With MACE-MPA-0 (machine-learned potential), we obtain for tetragonal ordered Sr0.5Ca0.5SnO3 [I-42m] a unit cell volume (20 atoms) of 266.8 Å³.
With r2SCAN, we obtain for orthorhombic WNi6Sn [Pmmn] a unit cell volume of 192.8 Å³ and a number of atoms in the cell of 16.
With PBE, we obtain for tetragonal Tl2HgSnSe4 [I-42m] a cell volume of 480.3 Å³, a number of atoms in the cell of 16 and a volume per atom of 30.02 Å³.
With PBE, we obtain for orthorhombic MgAuAl [Pnma] a volume of the unit cell (12 atoms) of 221.3 Å³.
Calculations on Rb5AuSb2 [R-3m] with r2SCAN+rVV10 yield a conventional cell volume (hexagonal axes, Z = 3) of 955.0 Å³.
With r2SCAN, we obtain for orthorhombic Co7Cu [Imm2] a volume of the conventional unit cell of 172.5 Å³, a number of atoms in the cell of 16 and a volume per atom of 10.78 Å³.
Calculations on orthorhombic boron oxide [Fdd2] with r2SCAN yield a unit cell volume (Z = 8) of 429.2 Å³ and a volume per atom of 10.73 Å³.
With rev-vdW-DF2, we obtain for cubic lithium oxide [Pn-3m] a volume of the conventional unit cell of 72.67 Å³, a number of atoms in the cell of 6 and a volume per atom of 12.11 Å³.
With MACE-MPA-0+D3(BJ) (machine-learned potential), we obtain for orthorhombic AlB5N4P2 [Amm2] a unit cell volume (24 atoms) of 273.6 Å³.
With SevenNet-l3i5 (machine-learned potential), we obtain for monoclinic PdNiGeSi [Pm] a cell volume V of 114.9 Å³ and a number of atoms in the cell of 8.
Calculations on orthorhombic silicon carbide [Imm2] with GFN1-xTB (tight binding) yield a volume of the unit cell of 139.3 Å³ and a number of formula units Z of 6.
Calculations on tetragonal Zr5Pd [P4/mmm] with r2SCAN yield a volume of the conventional unit cell of 130.0 Å³ and a number of formula units Z of 1.
With PBE+D3(BJ), we obtain for hexagonal NbMoS4 [P-6m2] a volume of the unit cell (Z = 1) of 107.5 Å³.
Calculations on rock-salt magnesium sulfide with PBE yield a volume of the unit cell (8 atoms) of 142.5 Å³ and a volume per atom of 17.81 Å³.
Calculations on CoPtRuO6 [P-31c] with r2SCAN+U yield a unit cell volume of 192.2 Å³, a number of atoms in the cell of 18 and a volume per atom of 10.68 Å³.
With PBE+D3(BJ), we obtain for Hf2ZrSe4Te2 [C2/m] a conventional cell volume of 467.6 Å³ and a number of formula units Z of 2.
With r2SCAN+rVV10, we obtain for rhombohedral Pt3AuBi8 [R-3] a unit cell volume (hexagonal axes, 36 atoms) of 938.2 Å³.
Calculations on trigonal ZrAs2O6F2 [P-3m1] with SevenNet-0+D3(BJ) (machine-learned potential) yield a unit cell volume of 172.6 Å³ and a number of atoms in the cell of 11.
With r2SCAN, we obtain for triclinic Na4MoN2SO [P1] a cell volume of 312.8 Å³, a number of formula units Z of 2 and a volume per atom of 17.38 Å³.
Calculations on trigonal Ga2AlBP4 [P3m1] with GFN1-xTB (tight binding) yield a volume of the unit cell of 157.1 Å³ and a number of atoms in the cell of 8.
With PBEsol, we obtain for tetragonal TiNbSn2As2 [P4mm] a cell volume of 116.3 Å³ and a number of formula units Z of 1.
With r2SCANh, we obtain for orthorhombic Mn3B4 [Immm] a cell volume V (Z = 2) of 115.9 Å³ and a volume per atom of 8.280 Å³.
Calculations on tetragonal Sr2TaO4 [I4/mmm] with PBEsol yield a volume of the unit cell of 201.8 Å³ and a number of formula units Z of 2.
Calculations on cubic ordered Zn2Si0.5Ge0.5O4 [F-43m] with PBEsol yield a cell volume V of 559.9 Å³, a number of atoms in the cell of 56 and a volume per atom of 9.999 Å³.